Calculated properties

palladium(II) selenide (PdSe) (P4_2/mmc) by PBEsol+DMFT -> electronic specific heat coefficient Cel/T 0.852 mJ/(mol K²)
MgFe6Ge6 (P6/mmm) by DFT (r2SCAN) -> phonon entropy Sph(50 K) 23 J/(mol K), phonon entropy Sph(100 K) 108 J/(mol K), phonon entropy Sph(200 K) 270 J/(mol K), phonon entropy Sph(298 K) 386 J/(mol K), phonon entropy Sph(600 K) 604 J/(mol K), phonon entropy Sph(1000 K) 768 J/(mol K)